Computed values

Task: estimate the r²SCAN linear response, Monte Carlo result for Rb3Pd2PtF9 (space group P-3m1).
Answer: Néel temperature from linear-response theory 796 K

Task: estimate the r²SCAN+U linear response, Monte Carlo result for KFePdF6 (space group Pmmm) (transition: Néel).
Answer: Néel temperature from linear-response theory 607 K